| formula | symmetry | method | result |
|---|---|---|---|
| Cs2PS5 | P-1 | r²SCAN+rVV10 shifted to the HSE06 gap | index of refraction at 589 nm along a principal axis tilted 46° from b 2.00; n (λ = 589 nm, E at 38° to a) 2.06; 589 nm refractive index for polarization 17° off the c-axis 2.25 |
| monoclinic As2TeO8 | P2_1/c | HSE06 hybrid DFT | net spin moment 0.00 μB/atom |
| cubic ScVZn4 | F-43m | r2SCAN meta-GGA | unscreened Drude plasma energy 4.27 eV; lowest plasmon excitation energy 13.79 eV; solar absorptance of an opaque sample 46 %; light transmittance τv of a 10 nm layer 16 %; average interband dielectric loss factor ε″ over the 800–2500 nm band 15 |
| 1T'-TaTe2(20-1) slab | C2/m | r²SCAN+rVV10 | vacuum work function 4.93 eV |